Computed values

When CaCo2Ge2 [I4/mmm] is calculated with the RPA on formation and cohesion (on r2SCAN's orbitals), the cohesive energy by the RPA is 3.91 eV per atom.

We ran the RPA on formation and cohesion (on r2SCAN's orbitals) on Sr2Ga2O5 [#46] and found that its cohesive energy by the RPA is 4.94 eV per atom and its formation energy by the RPA is -2.63 eV per atom.

We ran the RPA on formation and cohesion (on r2SCAN's orbitals) on Cd4TeSe2S [#121] and found that its cohesive energy by the RPA is 2.40 eV per atom and its formation energy by the RPA is -0.68 eV per atom.

When MoSi2-type Zr2Pd [#139] is calculated with the RPA on formation and cohesion (on r2SCAN's orbitals), the cohesive energy by the RPA is 5.66 eV per atom.

When MoZn7 [Fm-3m] is calculated with the RPA on formation and cohesion (on r2SCAN's orbitals), the cohesive energy by the RPA is 1.80 eV per atom and the formation energy by the RPA is -0.037 eV per atom.